With r2SCAN with HSE06 band edges, we obtain for interstitial H in BaW2TeO9 [P21] an emission width at 300 K (hole capture at charge 0) of 0.69 eV.
With DFT (r2SCAN), we obtain for RbCrSe₂ [R3m] (absolute temperature 600 K) a median free path (heat carriers) of 7.6 nm, a median speed (heat carriers) of 2.0 km/s and a median lifetime (heat carriers) of 3.8 ps.
With DFT (r2SCAN), we obtain for MgPd₆Te [P4/mmm] a permittivity at 633 nm (ε1) of -2.4 and a permittivity at 633 nm (ε2) of 28.
Calculations on CoGa [C2/m] with DFT (r2SCAN) yield an elastic constant (C11) of 257 GPa, an elastic constant (C12) of 114 GPa, an elastic constant (C13) of 87.8 GPa, an elastic constant (C22) of 197 GPa, an elastic constant (C23) of 145 GPa and an elastic constant (C33) of 278 GPa.
Calculations on TiPtCu₄ [F4̄3m] with DFT (r2SCAN) yield a lowest optical phonon at the zone centre (negative if imaginary) of 80.39 cm⁻¹.
Calculations on Zr₂Ni₂GaBi [I4̄2d] with DFT (r2SCAN) yield a strongest infrared line of 242 cm-1, a strongest infrared line's intensity of 504 km/mol, a total infrared intensity of 1789 km/mol and a highest polar longitudinal frequency of 261 cm-1.
With DFT (r2SCAN), we obtain for cadmium dihydroxide [Cm] a mean Bader charge (Cd) of 1.34 e, a mean Bader charge (O) of -1.24 e and a mean Bader charge (H) of 0.57 e.
Calculations on magnesium orthogermanate [Fd3̄m] with DFT-PBEsol yield a lowest optical phonon at the zone centre (negative if imaginary) of 204.2 cm⁻¹, a mean lattice thermal conductivity at 300 K of 32.54 W/(m K) and a mean lattice thermal conductivity at 300 K with a single isotope of each element of 33.92 W/(m K).
With DFT-PBEsol, we obtain for the (110) facet of MnRhCoGa [F4̄3m] (8.2 Å slab) a work function of 4.72 eV.
With r2SCAN+rVV10, we obtain for cubic ZrN (100) on an orthorhombic Rb₂PtS₂ (001) substrate a shortest distance across of 2.81 Å and an interface dipole of 1.81 eV.
Calculations on a (001) film of silver iron oxide (film thickness ~10 Å, plane indexed on the ordered lattice, Na replacing the outermost Ag atoms) with DFT-PBEsol yield a work function of 3.09 eV.
Calculations on CoTcAs₂O₆ [C2/c] with r2SCAN+U yield a volume of 13.2 Å³/atom.